Computed values

Crystal & Space group & System & Theory & Calculated energy band gap [eV] & experimental value \\
\hline
SrRu2S4O2 & C2 & -1% biaxial strain in the (001) plane & PBEsol & 0.0 & - \\
(11$\bar{2}$0)-oriented BaSr$_{2}$Ca$_{4}$ surface & P3m1, trigonal & t$_{film}$ = 4.0 Å & HSE06 & 0.0 & - \\
TiAuIn$_{2}$ & P4/mmm, tetragonal & - & PBEsol+DMFT & 0.0 & - \\
AsTeCl & P3m1, trigonal & - & HSE06 & 1.7 & - \\
C$_{8}$H$_{16}$Br$_{2}$S$_{2}$Se & C2/c, monoclinic & - & HSE06 & 3.1 & - \\
Pb$_{2}$AlTaO$_{6}$ & Fm$\bar{3}$m, cubic & - & HSE06 & 3.8 & - \\
YMg$_{5}$Rh & Cmcm, orthorhombic & - & PBEsol & 0.0 & - \\
Cu2ZnGeTe4 & Ama2 & +0.75% uniaxial strain along [010] & HSE06 & 0.3 & - \\
NaMoAl$_{2}$F$_{6}$ & Fm$\bar{3}$m, cubic & - & PBEsol+DMFT & 2.9 & - \\
Zr$_{3}$N & P6$_{3}$22, hexagonal & - & PBEsol & 0.0 & - \\
Li3Fe3O8 & C2/m & - & HSE06 & 1.5 & - \\
Ba$_{0.9}$Ca$_{0.1}$WO$_{4}$ & I4$_{1}$/a, tetragonal & disordered solid solution & HSE06 & 6.2 & - \\
(001)-oriented VNiGe surface & Pnma, orthorhombic & t$_{film}$ = 3.5 Å & PBEsol+DMFT & 0.0 & - \\
ordered Mg$_{0.5}$Zn$_{0.5}$O & Cmmm, orthorhombic & +1% (001) biaxial strain & PBEsol+D3(BJ)+U & 2.4 & Mg0.5Zn0.5O (alloy): band gap = 4.5 eV (film) \\
YSi$_{3}$O$_{2}$ & P$\bar{3}$m1, trigonal & - & r2SCAN & 0.9 & - \\
K$_{2}$MgCuH$_{5}$ & Cmc2$_{1}$, orthorhombic & - & r2SCAN & 2.5 & - \\
RbTlAu$_{2}$Se$_{2}$ & Amm2, orthorhombic & - & r2SCAN+rVV10 & 1.3 & - \\
Hf$_{2}$CoIr & Fm$\bar{3}$m, cubic & - & r2SCAN & 0.0 & - \\
RhPtGa$_{2}$ & P4/mmm, tetragonal & - & r2SCAN & 0.0 & - \\
Ta$_{2}$Fe$_{3}$Co & R$\bar{3}$m, rhombohedral & 120° spin configuration & PBEsol & 0.0 & - \\
SrPd$_{2}$AsH & Cmcm, orthorhombic & - & r2SCAN & 0.0 & - \\
LiGaPo$_{2}$ & I$\bar{4}$2d, tetragonal & - & r2SCAN+rVV10 & 1.1 & - \\
Pa$_{5}$NpN$_{6}$ & C2/m, monoclinic & - & HSE06 & 0.0 & - \\
TiWCSi & R3m, rhombohedral & using the ZrWCSi cell parameters & PBEsol & 0.0 & - \\